G0W0@r²SCAN run on cubic Lu₄GeAs₃ in Pm3̄m, No. 221, start: r²SCAN finished: G0W0 quasiparticle lifetime of electrons 2 eV above the Fermi level = 10.8 fs, inelastic mean free path of electrons at 2 eV from one-shot GW = 9.5 nm, τh at 2 eV (G₀W₀) = 5.4 fs, inelastic scattering length of holes at 2 eV in the G0W0 approximation = 1.9 nm, inelastic mean free path of electrons at 5 eV from one-shot GW = 1.8 nm
G0W0@r²SCAN run on Sr4In3Ge in Pmm2 finished: G0W0 quasiparticle lifetime of electrons 2 eV above the Fermi level = 4.5 fs, inelastic mean free path of electrons at 2 eV from one-shot GW = 1.8 nm, inelastic mean free path of electrons at 5 eV from one-shot GW = 0.5 nm, τh at 2 eV (G₀W₀) = 2.1 fs, inelastic scattering length of holes at 2 eV in the G0W0 approximation = 0.87 nm